First-principles data

DFT (r2SCAN) run on TiCu (space group P3m1) finished: volume of the unit cell = 58.65 Å³, number of formula units Z = 2
r²SCAN+rVV10 run on cubic Ag2InAs (space group F-43m) finished: volume of the unit cell (16 atoms) = 312.3 Å³, volume per atom = 19.52 Å³
HSEsol run on antifluorite Mg2Ge finished: volume of the unit cell = 255.0 Å³, number of formula units Z = 4, volume per atom = 21.25 Å³
PET-OMat-S (machine-learned potential) run on orthorhombic Na9Ga4 (space group Cmcm) finished: volume of the unit cell = 1396 Å³, number of formula units Z = 4
DFT (r2SCAN) run on monoclinic CaGa2SiPN3 (space group Cm) finished: volume of the unit cell = 221.4 Å³, number of formula units Z = 2
SevenNet-l3i5 (machine-learned potential) run on monoclinic Sn6PbSi3 (space group Cm) finished: volume of the unit cell = 632.6 Å³, number of atoms in the cell = 20
DFT (r2SCAN) run on orthorhombic SiTe2 (space group Fdd2) finished: volume of the unit cell = 2853 Å³, number of atoms in the cell = 72
DFT (r2SCAN) run on orthorhombic Pd9Au2Hg2InSb2 (space group Cmmm) finished: volume of the unit cell (Z = 2) = 570.6 Å³